Task: estimate the r2SCAN result for Y2Ga3Al3 (space group R-3m).
Answer: conventional cell volume (hexagonal axes, 48 atoms) 926.4 Å³

Task: estimate the r2SCAN result for Fe2 Pt1 W1 (space group I-4m2, no. 119) (remark: doubtful).
Answer: volume of the conventional unit cell 107.9 Å³ and number of atoms in the cell 8

Task: estimate the r2SCAN result for In3AlGaP5 (space group Pm).
Answer: cell volume V 471.0 Å³ and number of formula units Z 2

Task: estimate the PBE result for Y(AsF6)F2 (space group P2/m).
Answer: conventional cell volume (Z = 2) 408.0 Å³ and volume per atom 20.40 Å³

Task: estimate the r2SCAN result for Ba1 Br4 Cs2 I2 Mg1 (space group I4/mmm, no. 139).
Answer: cell volume (20 atoms) 846.2 Å³

Q: What does r²SCAN+rVV10 give for In7 La3 Pd4 (space group C2/m, no. 12)?
A: The cell volume is 641.2 Å³, the number of formula units Z is 2 and the volume per atom is 22.90 Å³.

Task: estimate the r2SCAN result for Ge1 Na1 Se5 Sr5 (space group P2, no. 3).
Answer: unit cell volume (48 atoms) 1452 Å³

Q: What does vdW-DF-cx give for Cd2 S1 Te1 (space group P3m1, no. 156)?
A: The conventional cell volume is 120.4 Å³ and the number of formula units Z is 1.